Calculated properties

r2SCAN+U run on RbNaUBr6 (P-31c) finished: volume of the conventional unit cell = 718.7 Å³, number of atoms in the cell = 18
rVV10 run on C6Cl4O2 (P21/c) finished: cell volume V (Z = 2) = 391.9 Å³
PET-OMat-S (machine-learned potential) run on CdMgC2S6 (R-3) finished: volume of the unit cell (hexagonal axes) = 593.9 Å³, number of formula units Z = 3
DFT-r2SCAN run on La6ScMg5 (Cmmm) finished: unit-cell volume = 755.8 Å³, number of formula units Z = 2